Simulation summary

* MgHgSe2 (I-42d): r2SCAN meta-GGA shear modulus 15 GPa, E 42 GPa
* tetragonal Mg<sub>4</sub>Pd<sub>5</sub>Sn (P4/mmm): r2SCAN meta-GGA shear modulus 24.7 GPa, E 68.9 GPa, Poisson's ratio ν 0.39, theoretical density 7.65 g/cm³, hydrostatic bulk modulus 107 GPa, universal anisotropy 10
* rhombohedral Ga<sub>7</sub>Li<sub>3</sub> (R-3m): r2SCAN meta-GGA shear modulus 11 GPa, E 31 GPa
* monoclinic B<sub>4</sub>Hf<sub>3</sub>Mo (Pm): r2SCAN meta-GGA shear modulus 176 GPa, E 420 GPa, Poisson's ratio ν 0.19, theoretical density 11.5 g/cm³, hydrostatic bulk modulus 224 GPa, universal anisotropy 0.17
* monoclinic As<sub>2</sub>SbSe<sub>6</sub> (C2/c): r2SCAN+rVV10 shear modulus 18.1 GPa, E 44.9 GPa, Poisson's ratio ν 0.24, theoretical density 5.43 g/cm³, hydrostatic bulk modulus 25.0 GPa, universal anisotropy 1.3
* tetragonal F<sub>7</sub>Rb<sub>3</sub>Si (P4/mbm): r2SCAN meta-GGA shear modulus 15.1 GPa, E 39.2 GPa, Poisson's ratio ν 0.30, theoretical density 3.84 g/cm³, hydrostatic bulk modulus 31.5 GPa, universal anisotropy 1.6
* monoclinic BiCa<sub>2</sub>MnO<sub>6</sub> (P2<sub>1</sub>/m): r2SCAN+U shear modulus 64.5 GPa, E 167 GPa, Poisson's ratio ν 0.29, theoretical density 5.85 g/cm³, hydrostatic bulk modulus 130 GPa, universal anisotropy 0.40
* tetragonal Al<sub>4</sub>CoRu<sub>3</sub> (I4/mmm): r2SCAN meta-GGA shear modulus 121 GPa, E 300 GPa, Poisson's ratio ν 0.24, theoretical density 7.58 g/cm³, hydrostatic bulk modulus 195 GPa, universal anisotropy 0.11
* tetragonal Al<sub>5</sub>HfMn<sub>2</sub> (I4/mmm): r2SCAN meta-GGA shear modulus 93.1 GPa, E 215 GPa, Poisson's ratio ν 0.16, theoretical density 5.79 g/cm³, hydrostatic bulk modulus 104 GPa, universal anisotropy 0.11
* tetragonal GeHfV (P4/nmm): r2SCAN meta-GGA shear modulus 84.8 GPa, E 213 GPa, Poisson's ratio ν 0.26, theoretical density 10.1 g/cm³, hydrostatic bulk modulus 147 GPa, universal anisotropy 2.4
* Pd6Cu7 (P63/mmc): r2SCAN meta-GGA shear modulus 56 GPa, E 151 GPa
* trigonal Nd<sub>2</sub>O<sub>2</sub>S (P-3m1): r2SCAN meta-GGA shear modulus 60 GPa, E 154 GPa
* MnNi2Al5 (I4/mmm): r2SCAN meta-GGA shear modulus 78.9 GPa, E 196 GPa, Poisson's ratio ν 0.24, theoretical density 4.84 g/cm³, hydrostatic bulk modulus 128 GPa, universal anisotropy 0.67
* hexagonal Al<sub>3</sub>Ni<sub>2</sub>PdY<sub>3</sub> (P-62m): r2SCAN meta-GGA shear modulus 32.4 GPa, E 87.7 GPa, Poisson's ratio ν 0.35, theoretical density 5.63 g/cm³, hydrostatic bulk modulus 99.1 GPa, universal anisotropy 2.3
* La2MgNi3As4 (P-4m2): r2SCAN meta-GGA shear modulus 48.6 GPa, E 126 GPa, Poisson's ratio ν 0.29, theoretical density 7.11 g/cm³, hydrostatic bulk modulus 101 GPa, universal anisotropy 0.17
* Sc3MgC4 (Immm): r2SCAN meta-GGA shear modulus 115 GPa, E 273 GPa, Poisson's ratio ν 0.19, theoretical density 3.55 g/cm³, hydrostatic bulk modulus 145 GPa, universal anisotropy 0.17
* tetragonal N<sub>20</sub>Sc<sub>4</sub>Ti<sub>15</sub>W (P4/m): r2SCAN meta-GGA shear modulus 188 GPa, E 461 GPa
* tetragonal DyIrRu<sub>2</sub>Sc<sub>2</sub> (P4/mmm): r2SCAN meta-GGA shear modulus 65 GPa, E 171 GPa
* monoclinic CaCuFeLaO<sub>6</sub> (Pc): r2SCAN+U shear modulus 72.5 GPa, E 190 GPa, Poisson's ratio ν 0.31, theoretical density 5.86 g/cm³, hydrostatic bulk modulus 164 GPa, universal anisotropy 0.21
* monoclinic N<sub>6</sub>Sc<sub>3</sub>YZr<sub>2</sub> (C2/m): r2SCAN meta-GGA shear modulus 163 GPa, E 392 GPa, Poisson's ratio ν 0.20, theoretical density 5.61 g/cm³, hydrostatic bulk modulus 218 GPa, universal anisotropy 0.00
* FeCo7 (P4/mmm): r2SCAN meta-GGA shear modulus 89.7 GPa, E 235 GPa, Poisson's ratio ν 0.31, theoretical density 8.88 g/cm³, hydrostatic bulk modulus 207 GPa, universal anisotropy 2.8
* cubic GaMn<sub>4</sub>Ta (F-43m): r2SCAN meta-GGA shear modulus 81.3 GPa, E 203 GPa, Poisson's ratio ν 0.25, theoretical density 9.79 g/cm³, hydrostatic bulk modulus 133 GPa, universal anisotropy 0.08
* FeAsTe (P21/c): r2SCAN+rVV10 shear modulus 102 GPa, E 240 GPa
* tetragonal As<sub>3</sub>Ca<sub>2</sub>CuRh<sub>4</sub> (P-4m2): r2SCAN meta-GGA shear modulus 36.2 GPa, E 99.6 GPa, Poisson's ratio ν 0.38, theoretical density 7.45 g/cm³, hydrostatic bulk modulus 132 GPa, universal anisotropy 0.21
* monoclinic RhSc<sub>5</sub> (C2/m): r2SCAN meta-GGA shear modulus 37.8 GPa, E 95.8 GPa, Poisson's ratio ν 0.27, theoretical density 4.10 g/cm³, hydrostatic bulk modulus 67.7 GPa, universal anisotropy 0.36
* monoclinic AcLaO<sub>4</sub> (Cm): r2SCAN meta-GGA shear modulus 49.7 GPa, E 131 GPa, Poisson's ratio ν 0.32, theoretical density 7.27 g/cm³, hydrostatic bulk modulus 119 GPa, universal anisotropy 0.30
* orthorhombic Al<sub>2</sub>Ca<sub>2</sub>Cu (Immm): r2SCAN meta-GGA shear modulus 34.4 GPa, E 83.6 GPa, Poisson's ratio ν 0.22, theoretical density 2.86 g/cm³, hydrostatic bulk modulus 48.7 GPa, universal anisotropy 0.94
* La4Ga3 (R-3): r2SCAN meta-GGA shear modulus 11.4 GPa, E 31.4 GPa, Poisson's ratio ν 0.38, theoretical density 6.49 g/cm³, hydrostatic bulk modulus 38.6 GPa, universal anisotropy 2.7
* hexagonal Ir<sub>2</sub>La<sub>3</sub>NiSn<sub>3</sub> (P-62m): r2SCAN meta-GGA shear modulus 46.0 GPa, E 120 GPa, Poisson's ratio ν 0.30, theoretical density 9.88 g/cm³, hydrostatic bulk modulus 102 GPa, universal anisotropy 0.04
* hexagonal AsBaN (P-6m2): r2SCAN+rVV10 shear modulus 15.6 GPa, E 41.4 GPa, Poisson's ratio ν 0.33, theoretical density 4.82 g/cm³, hydrostatic bulk modulus 40.8 GPa, universal anisotropy 2.8
* triclinic CrCuLa<sub>2</sub>O<sub>6</sub> (P-1): r2SCAN+U shear modulus 53 GPa, E 143 GPa
* rhombohedral CaGe<sub>3</sub>Te<sub>4</sub> (R3m): r2SCAN+rVV10 shear modulus 20 GPa, E 51 GPa